Calculated properties

monoclinic RbNaNpCl5 in C2/c by r2SCAN+U => distance to the convex hull 71 meV atom⁻¹, D_calc 3.16 g/cm^3
rhombohedral Pm3DyO6 in R-3 by r²SCAN (remark: 4f levels left out) => distance to the convex hull 2 meV atom⁻¹, D_calc 7.06 g/cm^3
monoclinic Ag2HgGeTe2Se2 in C2 by r2SCAN+rVV10 => distance to the convex hull 32 meV atom⁻¹, cohesive energy Ec 2.85 eV per atom, D_calc 6.61 g/cm^3, formation energy per atom including spin-orbit coupling -0.151 eV per atom
cubic La2Mn2O7 in Fd-3m by r2SCAN+U => distance to the convex hull 80 meV atom⁻¹, D_calc 6.10 g/cm^3
C10H14O4Pd in P21/c by r2SCAN+rVV10 => distance to the convex hull 179 meV atom⁻¹, cohesive energy Ec 4.66 eV per atom, D_calc 1.99 g/cm^3
rhombohedral NaMg4As3 in R-3m by r²SCAN => distance to the convex hull 24 meV atom⁻¹, cohesive energy Ec 2.84 eV per atom, D_calc 3.09 g/cm^3
triclinic Ca5Co3Si4O16 in P-1 by r2SCAN+U => distance to the convex hull 0.0 meV atom⁻¹, D_calc 3.51 g/cm^3
trigonal Al2WO6 in P-31m by r²SCAN => distance to the convex hull 35 meV atom⁻¹, cohesive energy Ec 6.41 eV per atom, D_calc 6.62 g/cm^3, formation energy per atom including spin-orbit coupling -2.825 eV per atom
BaSmAuTe3 in Cmcm by r2SCAN+rVV10 (remark: 4f levels left out) => distance to the convex hull 0.0 meV atom⁻¹, D_calc 7.46 g/cm^3, formation energy per atom including spin-orbit coupling -1.455 eV per atom
rhombohedral Na2CdMnCl6 in R3 by r2SCAN+U => distance to the convex hull 21 meV atom⁻¹, D_calc 2.98 g/cm^3
trigonal Sr2CaO3 in P-3m1 by r²SCAN => distance to the convex hull 25 meV atom⁻¹, cohesive energy Ec 5.40 eV per atom, D_calc 4.55 g/cm^3
tetragonal ordered Sr0.5Ca0.5MnO3 in I-42m by r2SCAN+U => distance to the convex hull 44 meV atom⁻¹, D_calc 5.20 g/cm^3
melilite-type strontium magnesium disilicate by r²SCAN => distance to the convex hull 0.0 meV atom⁻¹, cohesive energy Ec 6.12 eV per atom, D_calc 3.68 g/cm^3
monoclinic CeNdBr5 in P2_1/m by r2SCAN+rVV10 (remark: 4f levels left out) => distance to the convex hull 0.0 meV atom⁻¹, D_calc 5.22 g/cm^3, net magnetic moment excluding Nd 4f moments 2 μB per formula unit
CsLiPbS2 in C2/m by r2SCAN+rVV10 => distance to the convex hull 9 meV atom⁻¹, cohesive energy Ec 3.45 eV per atom, D_calc 4.50 g/cm^3, formation energy per atom including spin-orbit coupling -1.091 eV per atom
triclinic C10H14MgN4O8 in P-1 by r2SCAN+rVV10 => distance to the convex hull 213 meV atom⁻¹, cohesive energy Ec 4.77 eV per atom, D_calc 1.71 g/cm^3
monoclinic Li3Y2AcS6 in C2/m by r²SCAN => distance to the convex hull 53 meV atom⁻¹, cohesive energy Ec 4.94 eV per atom, D_calc 3.85 g/cm^3, formation energy per atom including spin-orbit coupling -2.083 eV per atom
orthorhombic Fr3WH7 in Fmm2 by r²SCAN => distance to the convex hull 0.0 meV atom⁻¹, D_calc 6.47 g/cm^3, formation energy per atom including spin-orbit coupling -0.146 eV per atom
monoclinic Y3Cu3Al in C2/m by r²SCAN => distance to the convex hull 50 meV atom⁻¹, cohesive energy Ec 4.24 eV per atom, D_calc 5.50 g/cm^3
monoclinic Tl2CeUS4 in P2/m by r2SCAN+rVV10 => distance to the convex hull 57 meV atom⁻¹, cohesive energy Ec 4.92 eV per atom, D_calc 6.87 g/cm^3, formation energy per atom including spin-orbit coupling -1.448 eV per atom
cubic Li4ScF7 in F-43m by r²SCAN => distance to the convex hull 21 meV atom⁻¹, cohesive energy Ec 4.89 eV per atom, D_calc 2.31 g/cm^3
monoclinic Cs8Br3Cl4F in C2/m by r2SCAN+rVV10 => distance to the convex hull 71 meV atom⁻¹, cohesive energy Ec 3.29 eV per atom, D_calc 3.64 g/cm^3
tetragonal Mn3Ga2Cr12Se24 in I-4m2 by r²SCAN => distance to the convex hull 1 meV atom⁻¹, cohesive energy Ec 3.73 eV per atom, D_calc 5.27 g/cm^3
monoclinic Cs6Au5I in C2/m by r²SCAN => distance to the convex hull 59 meV atom⁻¹, cohesive energy Ec 2.41 eV per atom, D_calc 5.28 g/cm^3, formation energy per atom including spin-orbit coupling -0.487 eV per atom
monoclinic C12H2F8N2 in P2_1/c by r2SCAN+rVV10 => distance to the convex hull 382 meV atom⁻¹, cohesive energy Ec 5.29 eV per atom, D_calc 2.08 g/cm^3
monoclinic Rb2InPuCl6 in P2_1/c by r2SCAN+rVV10 => distance to the convex hull 56 meV atom⁻¹, cohesive energy Ec 3.71 eV per atom, D_calc 3.76 g/cm^3, formation energy per atom including spin-orbit coupling -2.107 eV per atom
monoclinic yttrium niobate (YNbO4) in C2/m by r²SCAN => distance to the convex hull 116 meV atom⁻¹, cohesive energy Ec 7.00 eV per atom, D_calc 4.45 g/cm^3; vs experimental value: YNbO4 (C2/c): density 5.52 g/cm³
Cs3HI2 in P-3m1 by r2SCAN+rVV10 => distance to the convex hull 58 meV atom⁻¹, cohesive energy Ec 2.51 eV per atom, D_calc 3.82 g/cm^3, formation energy per atom including spin-orbit coupling -1.235 eV per atom
monoclinic C14H17N3O2 in C2 by r2SCAN+rVV10 => distance to the convex hull 228 meV atom⁻¹, cohesive energy Ec 4.77 eV per atom, D_calc 1.33 g/cm^3
rhombohedral LiRhF6 in R-3 by r²SCAN => distance to the convex hull 0.0 meV atom⁻¹, cohesive energy Ec 3.55 eV per atom, D_calc 3.87 g/cm^3
monoclinic C8H14MgN4O8 in P2_1/c by r2SCAN+rVV10 => distance to the convex hull 115 meV atom⁻¹, cohesive energy Ec 4.71 eV per atom, D_calc 1.72 g/cm^3
rhombohedral Rb2SrBe2H8 in R-3m by r2SCAN+rVV10 => distance to the convex hull 31 meV atom⁻¹, cohesive energy Ec 2.74 eV per atom, D_calc 2.74 g/cm^3